K2CaMgSb2 in P-4m2, at 600 K by r2SCAN+rVV10 -> phonon frequency below which 50% of the heat is carried 40 cm⁻¹, phonon frequency below which 90% of the heat is carried 103 cm⁻¹
PtIn6Ga2O8 in No. 225, at 300 K by r2SCAN -> phonon frequency below which 50% of the heat is carried 52 cm⁻¹, phonon frequency below which 90% of the heat is carried 101 cm⁻¹
wadeite-type Rb2TiSi3O9, at 600 K by r2SCAN -> phonon frequency below which 50% of the heat is carried 65 cm⁻¹, phonon frequency below which 90% of the heat is carried 463 cm⁻¹
ordered Mg0.25Zn0.75Se in No. 215, at 600 K by r2SCAN -> phonon frequency below which 50% of the heat is carried 45 cm⁻¹, phonon frequency below which 90% of the heat is carried 95 cm⁻¹
hexagonal-diamond Ge in P63/mmc, at 600 K by r2SCAN -> phonon frequency below which 50% of the heat is carried 62 cm⁻¹, phonon frequency below which 90% of the heat is carried 143 cm⁻¹
La2TiO5 in Pnma, at 300 K by r2SCAN -> phonon frequency below which 50% of the heat is carried 54 cm⁻¹, phonon frequency below which 90% of the heat is carried 241 cm⁻¹
BiSeBr in No. 62, at 300 K by r2SCAN+rVV10 -> phonon frequency below which 50% of the heat is carried 24 cm⁻¹, phonon frequency below which 90% of the heat is carried 79 cm⁻¹
ordered PtSe0.25S0.75 in No. 115, at 600 K by r2SCAN -> phonon frequency below which 50% of the heat is carried 57 cm⁻¹, phonon frequency below which 90% of the heat is carried 122 cm⁻¹